At the DFT (r2SCAN) level, Mo₂YKO₈ (P-3m1, #164) shows a unit cell volume (12 atoms) of 225.0 Å³ and a volume per atom of 18.75 Å³.
According to DFT (r2SCAN), Sc3CoRh2 (P-3m1) has a unit cell volume of 195.5 Å³ and a number of atoms in the cell of 12.